Calculated properties

According to GGA-PBE, calcite-type scandium orthoborate has a conventional cell volume (hexagonal axes, Z = 6) of 308.8 Å³.

At the MS2 level, Nb5Ge3 in I4/mcm shows a conventional cell volume (Z = 4) of 524.5 Å³.

According to r²SCAN, Mg<sub>3</sub>Cu<sub>2</sub>Sn<sub>3</sub> in Imm2 has a conventional cell volume (Z = 2) of 345.1 Å³ and a volume per atom of 21.57 Å³.

At the r²SCAN level, Pb<sub>2</sub>Sn<sub>2</sub>N<sub>3</sub>F<sub>3</sub> in Pmmm shows a conventional cell volume of 146.4 Å³, a number of atoms in the cell of 10 and a volume per atom of 14.64 Å³.

According to r²SCAN+rVV10, Cs<sub>2</sub>PbHgCl<sub>6</sub> in Fm-3m has a conventional cell volume of 1291 Å³ and a number of formula units Z of 4.

According to GGA-PBEsol, Ga<sub>5</sub>P<sub>3</sub>As<sub>2</sub> in R3m has a conventional cell volume (hexagonal axes) of 632.6 Å³, a number of formula units Z of 3 and a volume per atom of 21.09 Å³.

According to SevenNet-0 (machine-learned potential), BaPbS<sub>2</sub> in R-3m has a conventional cell volume (hexagonal axes, Z = 3) of 364.1 Å³.

According to r²SCAN, PbCuAsO<sub>4</sub> in P-1 has a conventional cell volume of 214.8 Å³ and a number of formula units Z of 2.

According to LAK, tetragonal barium dioxide has a conventional cell volume (Z = 2) of 102.8 Å³.

According to r²SCAN, SrEu2UO6 in P21/c has a conventional cell volume (20 atoms) of 316.6 Å³.

According to HSE, ordered TaSnS<sub>3</sub>Te<sub>0.5</sub>Se<sub>0.5</sub> in Cm has a conventional cell volume (24 atoms) of 661.0 Å³ and a volume per atom of 27.54 Å³.

At the PET-OMAD-S (machine-learned potential) level, ZrTi<sub>3</sub>Si<sub>4</sub> in Pm shows a conventional cell volume of 122.0 Å³ and a number of formula units Z of 1.

According to GGA-PBE, CrGeTe2 in Pnnm has a conventional cell volume (8 atoms) of 203.8 Å³.

At the r²SCAN level, Ti2Cu3Ag3 in Pmm2 shows a conventional cell volume of 119.1 Å³, a number of formula units Z of 1 and a volume per atom of 14.88 Å³.

At the GGA-PBEsol level, TaWGe<sub>2</sub>Si<sub>2</sub> in Cm shows a conventional cell volume of 350.6 Å³, a number of formula units Z of 4 and a volume per atom of 14.61 Å³.

According to HSE, Ti2SiC in P63/mmc has a conventional cell volume (Z = 2) of 101.2 Å³ and a volume per atom of 12.65 Å³.